Computed values

SrBi2O6 (No. 193); r2SCAN; single-axis rms displacement u_rms (Sr, 0 K): 0.042 Å; single-axis rms displacement u_rms (Bi, 0 K): 0.030 Å; single-axis rms displacement u_rms (O, 0 K): 0.060 Å
antiperovskite Sr3SnO; r2SCAN+rVV10; single-axis rms displacement u_rms (Sr, 0 K): 0.045 Å; single-axis rms displacement u_rms (Sn, 0 K): 0.041 Å; single-axis rms displacement u_rms (O, 0 K): 0.061 Å
h-ZrRuP; r2SCAN; single-axis rms displacement u_rms (Zr, 0 K): 0.035 Å; single-axis rms displacement u_rms (Ru, 0 K): 0.035 Å; single-axis rms displacement u_rms (P, 0 K): 0.045 Å
Cu2CoO3 (No. 59); r2SCAN+U; single-axis rms displacement u_rms (Cu, 0 K): 0.041 Å; single-axis rms displacement u_rms (Co, 0 K): 0.042 Å; single-axis rms displacement u_rms (O, 0 K): 0.056 Å
RbNd2CuS4 (No. 63); r2SCAN; single-axis rms displacement u_rms (Rb, 0 K): 0.051 Å; single-axis rms displacement u_rms (Nd, 0 K): 0.036 Å; single-axis rms displacement u_rms (Cu, 0 K): 0.053 Å; single-axis rms displacement u_rms (S, 0 K): 0.053 Å
YAu2(SO4)4 (No. 12); r2SCAN; single-axis rms displacement u_rms (Y, 0 K): 0.039 Å; single-axis rms displacement u_rms (Au, 0 K): 0.033 Å; single-axis rms displacement u_rms (S, 0 K): 0.043 Å; single-axis rms displacement u_rms (O, 0 K): 0.062 Å
chloromagnesite (MgCl2); r2SCAN+rVV10; single-axis rms displacement u_rms (Mg, 0 K): 0.061 Å; single-axis rms displacement u_rms (Cl, 0 K): 0.057 Å
ramsdellite TiO2 (No. 62); r2SCAN; single-axis rms displacement u_rms (Ti, 0 K): 0.042 Å; single-axis rms displacement u_rms (O, 0 K): 0.054 Å